## B20 MnSi (P213)
SevenNet-0 (machine-learned potential) results
unit-cell volume (8 atoms): 92.70 Å³

## Ac4I2N2SeTe (#8)
PET-MAD-S 1.6 (machine-learned potential) results
unit-cell volume (Z = 2): 658.3 Å³